According to DFT (r2SCAN), Mg3GaN3 (P6_3/mmc) has a unit cell volume of 193.0 Å³ and a number of atoms in the cell of 14.